Calculated properties

compound & space group & case & method & remark & result & expt. \\
\hline
Fe5La2B4 & No. 69 & - & r2SCAN & - & saturation magnetic polarisation Js 0.42 T; spin polarization at EF 9 % & - \\
Th3Pd4 & R-3 & - & r2SCAN & - & volume 22.8 A^3/atom & - \\
hexagonal tungsten carbide (11-20) on trigonal cadmium metaarsenate (10-10) & - & - & r²SCAN+rVV10 & - & shortest distance across the interface 1.79 Å; interface dipole Δ -1.67 eV & - \\
cubic zinc sulfide (110) contacted by hexagonal tantalum disilicide (10-10) & - & - & r²SCAN+rVV10 with HSE06 band edges & this method failed a lab check: a barrier's change between two metals on one substrate & Schottky barrier to the conduction band 1.41 eV; Schottky barrier to the valence band 1.99 eV & - \\
Li6HoB3O9 & No. 14 & F_O defect, 4e position (0.41, 0.55, 0.32), grown under conditions most conducive to this defect & r²SCAN with HSE06 band edges & - & defect formation energy with EF halfway between the VBM and CBM 1.05 eV & - \\
Mg11Ni4Ga9 & Cmmm & - & r2SCAN & - & 3d orbital population per Ni atom (occupied states) 9.0; normalized first moment of the occupied Ni 3d projected density of states about EF -1.94 eV; 4s orbital population per Ga atom (occupied states) 1.5; normalized first moment of the occupied Ga 4s projected density of states about EF -6.24 eV; 4p orbital population per Ga atom (occupied states) 2.8; normalized first moment of the occupied Ga 4p projected density of states about EF -3.00 eV & - \\
KYPo2 & R-3m & - & r²SCAN+rVV10 & - & EFG Vzz (K) -0.76 ×10²¹ V/m²; EFG asymmetry (K) 0.00; K quadrupolar coupling constant CQ (absolute value) 1.10 MHz; highest K NQR frequency 0.551 MHz; EFG Vzz (Y) -0.189 ×10²¹ V/m²; EFG asymmetry (Y) 0.00 & - \\
ZnCoMg14 & No. 38 & - & r2SCAN & - & shortest Mg–Co bond length 2.85 Å; shortest Mg–Zn bond length 2.86 Å; minimum Mg–Mg interatomic distance 2.98 Å & - \\
GaNi6Ge & No. 123 & - & r2SCAN & - & incompressibility 209 GPa & - \\
K4BeP2 & R-3m & Ni on Be's site & r²SCAN+rVV10 with HSE06 band edges & further charges may be stable & number of unpaired electrons (q = 0) 2; number of unpaired electrons (q = -1) 1 & - \\
RhTe6Br3 & No. 167 & 300 K & r²SCAN+rVV10 & - & median speed of the phonons responsible for heat conduction along the easiest heat-flow direction 1.3 km s⁻¹; median heat-carrier lifetime in the most thermally conductive direction 7.0 ps & - \\
Sc on CdS(0001) & - & - & r²SCAN with HSE06 band edges & this method failed a lab check: a barrier's change between two contacts on one III–V crystal; this method failed a lab check: a barrier's change between two nitrides or other such compounds on Si or Ge & Schottky barrier to the conduction band -0.23 eV; Schottky barrier to the valence band 2.39 eV & - \\
Pm-3m RuAl(110) on Pm-3m KZnF3(100) & - & - & r²SCAN+rVV10 & - & shortest distance across the interface 1.89 Å; interface dipole Δ 0.170 eV & - \\
Pm-3m Sc3InN(100) on P-62m TaN(11-20) & - & - & r²SCAN+rVV10 & - & shortest distance across the interface 2.06 Å & - \\
CaMnSe2O8 & No. 148 & - & r²SCAN+U & - & magnetic moment 0.42 Bohr magnetons per atom & - \\
C15 Co2Ta & No. 227 & 600 K & r2SCAN & - & heat-carrier mean free path (median) 7.2 nm; median vg (heat carriers) 2.2 km s⁻¹; median phonon scattering time for heat-carrying modes 3.8 ps & - \\
PuLa3O6Cl3 & No. 4 & - & r²SCAN+U & - & E_VBM − E_VBM(opposite spin) 0.37 eV; conduction band edge splitting ΔEc between spin channels 1.09 eV & - \\
Ba2SSe & No. 166 & - & PBEsol & - & C33 65.64 GPa; C44 33.24 GPa; Poisson's ratio (Voigt–Reuss–Hill average) 0.264; longitudinal wave velocity of the polycrystalline aggregate 3.973 km s⁻¹; speed of sound (shear waves, polycrystal) 2.250 km s⁻¹; Debye temperature from elastic constants 231.4 K & - \\
diamond cubic Si & - & (Si_i–B_Si) defect complex & r2SCAN & - & E_bind ((B_Si–Si_i)^{+1} from B_Si^{-1} + Si_i^{+2}, energy released on pairing) 1.08 eV; E_bind ((B_Si–Si_i)^{-1} from B_Si^{-1} + Si_i^{0}, energy released on pairing) 0.66 eV & - \\
PbTe & No. 139 & - & r²SCAN+rVV10 & - & shortest Pb–Te bond length 2.98 Å & - \\
NbP2 & No. 12 & valence-band holes & HSE06 with spin–orbit coupling & - & thermopower S with 1e+18 carriers/cm³ at 900 K 5 uV/K; thermopower S with 1e+19 carriers/cm³ at 900 K 9 uV/K; thermopower S with 1e+20 carriers/cm³ at 900 K 42 uV/K; thermopower S with 1e+21 carriers/cm³ at 900 K 75 uV/K & - \\
Ru2WLi & No. 225 & neutral V_Ru defect, ruthenium-rich environment & r2SCAN & - & formation enthalpy 2.48 eV & - \\
Au3Sn2Ge2 & C2/m & - & r2SCAN & metallic, and in good metals electrons carry most of the heat & bulk/shear modulus ratio 4.48; longitudinal elastic wave velocity (vl) 3.01 km s⁻¹; shear wave velocity 1.25 km s⁻¹; Debye velocity 1.41 km s⁻¹; Debye temperature 151 K; minimum lattice thermal conductivity 0.39 W m⁻¹ K⁻¹ & - \\
Pd2B/N-terminated diamond(100) metal-semiconductor junction & - & - & r2SCAN & - & specific interfacial energy 3.25 J/m2 & - \\
(H3O)2HfF6 & P-3m1 & - & r²SCAN+rVV10 & - & formation enthalpy -2.25 eV atom⁻¹ & - \\
PbPaCl6 & P-31c & - & r²SCAN+rVV10 & - & saturation magnetic polarisation Js 0.048 T & - \\
Ru3Hf3Ge2Si & No. 189 & - & r2SCAN & - & partial DOS of Hf 5d states at EF per eV and Hf atom 0.41; partial DOS of Ru 4d states at EF per eV and Ru atom 0.48; partial DOS of Ge 4s states at EF per eV and Ge atom 0.009; partial DOS of Ge 4p states at EF per eV and Ge atom 0.16; partial DOS of Si 3p states at EF per eV and Si atom 0.20 & - \\
cubic SnTe & - & - & AM05 & without LO-TO splitting & highest Γ-point phonon frequency 22 cm⁻¹ & zone-centre TO phonon 3.2 meV (rock salt, 4 K) \\
GeSi3 & No. 59 & - & r2SCAN & - & volume 20.7 A^3/atom & - \\
Mo5Ge3 & P63/mcm & - & r2SCAN & - & volume 15.2 A^3/atom & - \\
AuAs3O8 & C2/m & - & r2SCAN & - & minimum optical phonon frequency ω_min at the Γ point (imaginary modes negative) -68.92 cm⁻¹ & - \\
HfSiO4 & I41/amd & B on Si's site next to La on Hf's site & PBE0 & - & E_bind ((B_Si–La_Hf)^{0} from B_Si^{+1} + La_Hf^{-1}, energy released on pairing) 1.58 eV; E_bind ((B_Si–La_Hf)^{-1} from B_Si^{0} + La_Hf^{-1}, energy released on pairing) 0.60 eV; E_bind ((B_Si–La_Hf)^{-2} from B_Si^{-1} + La_Hf^{-1}, energy released on pairing) -0.08 eV & - \\